At the DFT-r2SCAN level, K2NiF4-type Sr2ZrO4 shows a weight fraction released as O2 in the first step of 4.8 %.
At the DFT-r2SCAN level, the strontium gold oxide Sr5Au2O8 (I4/mmm) shows a weight fraction released as O2 in the first step of 5.0 %.